With r²SCAN, we obtain for trigonal Pd<sub>8</sub>InB (P3m1) a net moment of 0.00 μB/formula unit.